monoclinic F19 O5 V6 (space group No. 8) / r2SCAN+U+rVV10 / unit cell volume 712.8 Å³ / number of atoms in the cell 60
RbAlF4 (space group P-62m) / r2SCAN+rVV10 / unit cell volume 256.1 Å³ / number of atoms in the cell 18 / volume per atom 14.23 Å³
K4CeY3Se8 (space group R-3m) / r2SCAN+rVV10 / unit cell volume (hexagonal axes, Z = 3) 1403 Å³ / volume per atom 29.22 Å³
orthorhombic Pt5 Si4 Sr2 (space group No. 69) / r²SCAN / cell volume 834.7 Å³ / number of formula units Z 4